First-principles data

According to DFT (r2SCAN), In4CuSc5 (P4/mmm, #123) has a first-neighbor distance r(Sc–Cu) of 2.79 Å and a first-neighbor distance r(Sc–In) of 3.11 Å.
According to DFT (r2SCAN), GaZn8Cu2 (C2/m, #12) has a nearest-neighbour spacing d(Zn–Zn) of 2.44 Å, a first-neighbor distance r(Cu–Zn) of 2.47 Å and a first-neighbor distance r(Zn–Ga) of 2.48 Å.